Calculations on an Al(Ge) center in melilite-type MgBa2Ge2O7 with r2SCAN with HSE06 band edges yield an unpaired-spin count for q = +1 of 0.00, an unpaired-spin count for q = 0 of 1 and an unpaired-spin count for q = -1 of 0.00.

With r2SCAN with HSE06 band edges, we obtain for a N(O) center in beta-distrontium silicate (space group #14) (4e Wyckoff site, (x, y, z) = (0.29, 0.0, 0.57)) an unpaired-spin count for q = +3 of 0.00, an unpaired-spin count for q = +2 of 1, an unpaired-spin count for q = +1 of 0.00, an unpaired-spin count for q = 0 of 1 and an unpaired-spin count for q = -1 of 0.00.